Computed values

According to r2SCAN+rVV10 with HSE06 band edges, potassium substituting for barium in Ba2MgAs2 (space group Cmc2_1) (Wyckoff site 4a, (x, y, z) = (0, 0.2, 0.33), atomic chemical potentials minimizing the defect formation energy) has an energy of formation for net charge +1 with the electron chemical potential at the VBM of 1.93 eV, an energy of formation for net charge 0 with the electron chemical potential at the VBM of 1.28 eV and an energy of formation for net charge -1 with the electron chemical potential at the VBM of 1.31 eV.
According to r2SCAN+rVV10, VOSe (space group P3m1) has a net magnetization of 0.39 μB per atom.
According to r2SCAN+rVV10, TaS3 (space group P21/m) has a second-order elastic constant C11 of 66.8 GPa, a second-order elastic constant C12 of 23.9 GPa, a second-order elastic constant C13 of 49.2 GPa, a second-order elastic constant C22 of 215 GPa, a second-order elastic constant C23 of 29.7 GPa and a second-order elastic constant C33 of 119 GPa.
At the DFT-r2SCAN level, MgAg2Cu (space group I4/mmm) (biaxial ε_∥ = +2.4%, (110) plane) shows a length of lattice vector a of 4.070 Å, a lattice parameter c of 7.943 Å, a density ρ of 7.668 g/cm³, an average nearest-neighbor distance ⟨d_NN⟩ of 2.816 Å, a min. Mg–1NN distance of 2.816 Å and a d_max from Mg to its first coordination shell of 2.939 Å.
At the r2SCAN+rVV10 level, KSrPSe4 (space group P21/m) shows a CBM effective mass of 0.81 m_0.
At the r2SCAN+rVV10 level, the hexagonal Sr(0001)/wurtzite-derived Zn2PN3(100) interface shows a d_min (film–substrate) of 2.42 Å and an interface dipole Δ of -0.993 eV.
At the DD-RSH-CAM level, carbon substituting for oxygen in caesium peroxide (Cs2O2) (space group Immm) (remark: further charges may be stable) shows a transition level ε(0/2+) measured from the VBM of 0.36 eV and a transition level ε(0/2+) measured down from the CBM of 4.95 eV.
According to r2SCAN+D3(BJ), InSbS2Se (space group P21/m) has an average distance between S and its 4 nearest neighbours of 2.693 Å.
According to r2SCAN+U+rVV10, C4H8CrO5 (space group C2/c) has a CBM effective mass of 6.00 m_0.
According to DFT-r2SCAN, NaAg2Bi3S6 (space group C2/m) has a n(Ag 4d) per atom summed over filled states of 9.9, an Ag 4d-band center vs. VBM (occupied states) of -3.15 eV, a n(Bi 6s) per atom summed over filled states of 2.0, a Bi 6s-band center vs. VBM (occupied states) of -10.33 eV, a n(Bi 6p) per atom summed over filled states of 2.2 and a n(S 3p) per atom summed over filled states of 4.8.
At the HSE06+SOC level, the MgTe0.9375S0.0625/Mg0.0625Cd0.9375Te interface grown on CdTe(001) shows a conduction-band edge of the second layer above that of the first layer of -0.848 eV, a valence-band edge of the first layer above that of the second layer of -0.606 eV, a calculated E_g(first layer) of 2.813 eV and a calculated E_g(second layer) of 1.359 eV.
At the r2SCAN+U+rVV10 shifted to the HSE06 gap level, CoF2·2H2O (space group P-1) shows a n(0) of 1.51, an ε_∞ of 2.29, an optical constant n at 589 nm of 1.52, an optical anisotropy Δn in the long-wavelength limit of 0.058, a birefringence at a wavelength of 589 nm of 0.058 and an Abbe number of 76.
At the r2SCAN+U+rVV10 level, KCu2PdBr8 (space group P-1) shows a Cu–Br nearest-neighbor distance of 2.34 Å, a Pd–Br nearest-neighbor distance of 2.53 Å and a K–Br nearest-neighbor distance of 3.28 Å.
According to DFT-r2SCAN, BaLaCu2As2 (space group P-3m1) has an EFG tensor eigenvalue V_zz for As of -5.73 ×10²¹ V/m², an As-site field-gradient asymmetry parameter of 0.00, an unsigned quadrupole coupling constant (QCC) of As of 43.1 MHz and a highest As NQR frequency of 21.6 MHz.
According to DFT-r2SCAN, LaAl2Ge2 (space group I4/mmm) has an avg. Bader charge (La) of 1.41 e, an avg. Bader charge (Al) of 1.55 e and an avg. Bader charge (Ge) of -2.26 e.
At the r2SCAN+D3(BJ) level, the (100) surface of Ag2CuSnSe4 (space group I-42m) (14.2 Å film) shows a work function of 5.15 eV.
At the SevenNet-0 (machine-learned potential) level, In2PdClBr3 (space group Amm2) shows an enthalpy of formation of -0.70 eV per atom.
According to HSE06+D3(BJ), Ge3Ga3Sb3SeS2 (space group P31m) (-1% uniaxial strain along [11-20]) has a minimum optical phonon frequency ω_min at the Γ point (imaginary modes negative) of 55.05 cm^-1.
According to DFT-r2SCAN, Ti12CuIn3 (space group P4/mmm) has a Cu atomic magnetic moment μ(Cu) of -0.10 μB.
According to r2SCAN+SOC, NaZnAs (space group P4/nmm) (remark: The undoped crystal's own electrons and holes change the coefficient by 10 μV/K or more up to 10¹⁸ per cm³ at 900 K, and the second set's often at heavier doping and lower temperature too. Those values hang on the gap, and on giving electrons and holes the same relaxation time. r2SCAN usually makes a gap too narrow) has an undoped Seebeck coefficient α at 600 K (scattering rate ∝ DOS) of -532 μV K⁻¹ and an undoped Seebeck coefficient α at 900 K (scattering rate ∝ DOS) of -429 μV K⁻¹.
According to r2SCAN+D3(BJ), Bi3ScSe3Te3 (space group R3m) has a minimum optical phonon frequency ω_min at the Γ point (imaginary modes negative) of 15.59 cm^-1.
At the r2SCAN+SOC level, mobile electrons in AgIn(SO4)2 (space group C2/m) shows a 600 K Seebeck coefficient when doped to 1e+18 carriers per cubic centimeter of -494 μV K⁻¹, a 600 K Seebeck coefficient when doped to 1e+19 carriers per cubic centimeter of -298 μV K⁻¹ and a 600 K Seebeck coefficient when doped to 1e+20 carriers per cubic centimeter of -124 μV K⁻¹.
At the DFT-r2SCAN level, Ti2Co2Pt (space group Cmcm) shows a net magnetization of 0.00 μB per atom.
At the DD-RSH-CAM level, interstitial O in MgO (space group Fm-3m) shows a transition level ε(0/+) measured from the VBM of 1.74 eV, a transition level ε(0/+) measured down from the CBM of 6.83 eV, a transition level ε(2-/0) measured from the VBM of 6.35 eV and a transition level ε(2-/0) measured down from the CBM of 2.22 eV.
According to r2SCAN+SOC, p-type carriers in Ba2Nb2O7 (space group C2/m) has a (PF/τ)_max (300 K) of 9.4 ×10¹⁰ W/(m K² s), a (PF/τ)_max (600 K) of 13 ×10¹⁰ W/(m K² s) and a (PF/τ)_max (900 K) of 13 ×10¹⁰ W/(m K² s).
At the r2SCAN+rVV10 level, LiInCl4 (space group C2/m) shows an unsigned quadrupole coupling constant (QCC) of In of 215 MHz and a highest In NQR frequency of 35.8 MHz.
According to r2SCAN+rVV10, Hf(0001) deposited on polar orthorhombic hafnia-type HfO2(100) (remark: this method failed a lab check: a work of adhesion's change between two substrates) has a reversible work per unit area to separate the interface into two free surfaces of 2.50 J m⁻², a min(W_sep, 2γ_metal) of 2.50 J m⁻² and a θ_c of 81.1 deg.
According to r2SCAN shifted to the HSE06 gap, Rb2Zr(IO3)6 (space group R-3) has a n(E ⊥ c) at 589 nm of 1.97 and a refractive index at 589 nm for light polarized along c of 2.06.
According to MACE-MPA-0 (machine-learned potential), Heusler Co2MnGa (space group Fm-3m) has an arithmetic mean of the Voigt and Reuss shear moduli of 93.36 GPa, a Young's modulus (Voigt–Reuss–Hill average) of 236.9 GPa, an elastic tensor component C11 of 234.0 GPa, an elastic tensor component C12 of 138.8 GPa, an elastic tensor component C44 of 146.2 GPa and a Poisson's ratio from the Hill-averaged bulk and shear moduli of 0.269.
According to r2SCAN+rVV10, Cs2RaI4 (space group C2/m) has a calculated lowest direct bandgap including spin-orbit interaction of 3.87 eV.
At the r2SCAN+rVV10 level, the cubic LuMg(110)/orthorhombic NiSi(001) interface, fit 2 shows a work per unit area to separate the interface into two free surfaces of 3.23 J m⁻², a d_min (film–substrate) of 2.56 Å and a contact potential difference Φ(film) − Φ(substrate) of -0.753 eV.
According to DFT-HSE06, SnV2O7 (space group Pa-3) has a calculated energy band gap of 4.28 eV.